Computed values

r2SCAN predicts that ScAgSrSe3 (Pnma) has a density-of-states mass of conduction electrons of 2.0 m₀, a 300 K effective density of conduction-band states NC of 6.9e+19 per cm³, a splitting between the lowest and second-lowest conduction bands of 0.00 eV, a valence-band hole effective mass of 0.64 m₀, a hole density-of-states effective mass of 0.80 m₀ and a VB effective density of states at 300 K of 1.8e+19 per cm³.
r2SCAN gives Ba2Sb2O5 (P2_1/c) a density-of-states mass of conduction electrons of 0.64 m₀, a 300 K effective density of conduction-band states NC of 1.3e+19 per cm³, a splitting between the lowest and second-lowest conduction bands of 1.01 eV, a valence-band hole effective mass of 1.9 m₀, a hole density-of-states effective mass of 3.8 m₀ and a VB effective density of states at 300 K of 1.9e+20 per cm³.
r2SCAN+U gives manganous sulfate (Pnma) a density-of-states mass of conduction electrons of 0.59 m₀, a 300 K effective density of conduction-band states NC of 1.1e+19 per cm³, an energy offset of the next same-spin conduction band of 0.33 eV, a valence-band hole effective mass of 3.8 m₀, a hole density-of-states effective mass of 3.6 m₀ and a VB effective density of states at 300 K of 1.7e+20 per cm³.
r2SCAN gives alpha-Ga4GeO8 (C2/m) a density-of-states mass of conduction electrons of 0.29 m₀, a 300 K effective density of conduction-band states NC of 3.8e+18 per cm³, a splitting between the lowest and second-lowest conduction bands of 2.70 eV, a valence-band hole effective mass of 5.3 m₀, a hole density-of-states effective mass of 7.0 m₀ and a VB effective density of states at 300 K of 4.6e+20 per cm³.
r2SCAN gives ZnSiTeO6 (P-31c) a density-of-states mass of conduction electrons of 0.37 m₀, a 300 K effective density of conduction-band states NC of 5.6e+18 per cm³, a splitting between the lowest and second-lowest conduction bands of 1.05 eV, a valence-band hole effective mass of 4.6 m₀, a hole density-of-states effective mass of 15 m₀ and a VB effective density of states at 300 K of 1.4e+21 per cm³.
r2SCAN gives WSc2Ba3O9 (P-3m1) a density-of-states mass of conduction electrons of 1.8 m₀, a 300 K effective density of conduction-band states NC of 6e+19 per cm³, a splitting between the lowest and second-lowest conduction bands of 0.06 eV, a valence-band hole effective mass of 2.3 m₀, a hole density-of-states effective mass of 2.9 m₀ and a VB effective density of states at 300 K of 1.2e+20 per cm³.
r2SCAN+rVV10 gives C3H14N2O11S2U (P-1) a density-of-states mass of conduction electrons of 45 m₀, a 300 K effective density of conduction-band states NC of 7.7e+21 per cm³, a splitting between the lowest and second-lowest conduction bands of 0.00 eV, a valence-band hole effective mass of 9.5 m₀, a hole density-of-states effective mass of 9.2 m₀ and a VB effective density of states at 300 K of 7e+20 per cm³.
r2SCAN gives Ru3Ba5O12 (Pnma) a density-of-states mass of conduction electrons of 13 m₀, a 300 K effective density of conduction-band states NC of 1.1e+21 per cm³, an energy offset of the next same-spin conduction band of 0.00 eV, a valence-band hole effective mass of 11 m₀, a hole density-of-states effective mass of 8.3 m₀ and a VB effective density of states at 300 K of 5.9e+20 per cm³.
r2SCAN+rVV10 gives C8H16Cl2CuHg2N8 (P-1) a density-of-states mass of conduction electrons of 11 m₀, a 300 K effective density of conduction-band states NC of 9.3e+20 per cm³, an energy offset of the next same-spin conduction band of 1.06 eV, an energy of the opposite-spin conduction band minimum above the CBM of 1.11 eV, a valence-band hole effective mass of 15 m₀ and a hole density-of-states effective mass of 8.8 m₀.
r2SCAN+U predicts that FeZnBiO5 (P2_1/c) has a density-of-states mass of conduction electrons of 0.38 m₀, a 300 K effective density of conduction-band states NC of 5.9e+18 per cm³, an energy offset of the next same-spin conduction band of 1.09 eV, a valence-band hole effective mass of 4.8 m₀, a hole density-of-states effective mass of 7.8 m₀ and a VB effective density of states at 300 K of 5.5e+20 per cm³.
r2SCAN gives AlBiO3 (P2_1/c) a density-of-states mass of conduction electrons of 0.92 m₀, a 300 K effective density of conduction-band states NC of 2.2e+19 per cm³, a splitting between the lowest and second-lowest conduction bands of 1.00 eV, a valence-band hole effective mass of 1.7 m₀, a hole density-of-states effective mass of 5.0 m₀ and a VB effective density of states at 300 K of 2.8e+20 per cm³.
r2SCAN+rVV10 predicts that C4H20N4O6P2Zn (P2_1/c) has a density-of-states mass of conduction electrons of 1.3 m₀, a 300 K effective density of conduction-band states NC of 3.7e+19 per cm³, a splitting between the lowest and second-lowest conduction bands of 0.15 eV, a valence-band hole effective mass of 3.0 m₀, a hole density-of-states effective mass of 5.2 m₀ and a VB effective density of states at 300 K of 3e+20 per cm³.